Crystal; Symmetry; Theory; Remark; Result
Fe2IrNi5; I4/mmm; PBE; another spin order may be lower; net moment 9.81 μB/formula unit
AuCrSnS3; Cmcm; r2SCAN; -; magnetic moment 0.00 μB/formula unit
Fe6TlSn; P4/mmm; PBEsol; another spin order may be lower; magnetic moment 13.13 μB per formula unit
Co3Ag; I4/mmm; PBE; another spin order may be lower; magnetic moment 5.19 μB/formula unit
Th6RuSb2; P-62m; r2SCAN; -; magnetic moment 0.00 μB per formula unit
IrAu2; I4/mmm; HSE06; another spin order may be lower; magnetic moment per formula unit 1.19 μB
Li5BiI2; P3m1; r2SCAN+rVV10; -; total spin moment 0.00 μB/formula unit
SiMnSe4; C2/m; rVV10; another spin order may be lower; total magnetic moment 2.79 μB per formula unit